According to rev-vdW-DF2, As2S3 [C2/m] has a cell volume V (20 atoms) of 423.7 Å³. According to PET-OMat-S (machine-learned potential), CaPdCuZn [R3m, rhombohedral] has a cell volume V (hexagonal axes) of 240.0 Å³ and a number of atoms in the cell of 12. At the PBE level, NaK3H4 [Pmmm] shows a cell volume V of 167.0 Å³ and a number of formula units Z of 1. At the r²SCAN+rVV10 level, CaRuP [P4/nmm, tetragonal] shows a cell volume V of 109.2 Å³ and a number of atoms in the cell of 6.